Simulation summary

formula	space group	method	result
CuNb2	P4/nmm, no. 129	MS-PBEl	cell volume V (6 atoms) 95.50 Å³
chalcopyrite CuBSe2	I-42d	DFT (r2SCAN)	unit cell volume (16 atoms) 270.3 Å³
KY4Bi2Te3	R-3m	r²SCAN+rVV10	unit cell volume (hexagonal axes) 964.8 Å³; number of atoms in the cell 30
GaInTe2	Cm, no. 8	DFT (r2SCAN)	cell volume 830.6 Å³; number of formula units Z 6
Hg5SeTe4	Imm2	DFT (LDA)	cell volume (20 atoms) 648.3 Å³
ZrSn5O3	P31m	DFT (PBEsol)	cell volume V 201.7 Å³; number of formula units Z 1
Ga2Rh2Ba	Fddd, no. 70	DFT (r2SCAN)	cell volume 861.6 Å³; number of atoms in the cell 40; volume per atom 21.54 Å³
CoMnO5P	C2/c, no. 15	r²SCAN+rVV10	volume of the conventional unit cell 343.4 Å³; number of atoms in the cell 32; volume per atom 10.73 Å³
MgScGe2	P4/mmm	AM05	unit cell volume 73.21 Å³; number of atoms in the cell 4
PbCoIrMn	F-43m, no. 216	hybrid DFT (HSE06)	cell volume (Z = 4) 255.3 Å³; volume per atom 15.95 Å³
ErRh3C	Pm-3m	SevenNet-l3i5 (machine-learned potential)	unit cell volume 72.45 Å³; number of atoms in the cell 5
Sn2InPt2PdCe3	Amm2, no. 38	DFT (r2SCAN)	cell volume 417.1 Å³; number of formula units Z 2; volume per atom 23.17 Å³
Sn2NiCu4Ag	Pm, no. 6	DFT (PBEsol)	cell volume V 114.9 Å³; number of formula units Z 1
β-silicon nitride	-	PET-OMAD-S (machine-learned potential)	unit-cell volume (14 atoms) 146.9 Å³; volume per atom 10.49 Å³
Cr2PSe6	P-31m	r²SCAN+rVV10	unit cell volume 187.7 Å³; number of formula units Z 1
AlB2-type molybdenum diboride	-	PET-OMat-S (machine-learned potential)	unit cell volume (Z = 1) 26.39 Å³
MnSb2O6Se	C2/c, no. 15	r²SCAN+U	volume of the unit cell 604.4 Å³; number of atoms in the cell 40; volume per atom 15.11 Å³
marcasite-type ruthenium diarsenide	Pnnm, no. 58	DFT (r2SCAN)	cell volume V (Z = 2) 101.3 Å³
C3H14N2O11S2U	P-1	r²SCAN+rVV10	unit cell volume (Z = 2) 591.4 Å³; volume per atom 8.960 Å³
L10 manganese aluminum	-	DFT (r2SCAN)	unit-cell volume 27.78 Å³; number of formula units Z 1
MgRuIn	Pmmm	hybrid DFT (HSE06)	conventional cell volume (Z = 1) 60.42 Å³
zinc-blende ZnSe	-	optB88-vdW	volume of the unit cell (Z = 4) 192.1 Å³
magnesium zirconate	R-3, no. 148	DFT (PBEsol)	volume of the conventional unit cell (hexagonal axes) 346.1 Å³; number of atoms in the cell 30
MoSrO2N	P4/mmm, no. 123	DFT (r2SCAN)	cell volume (5 atoms) 62.30 Å³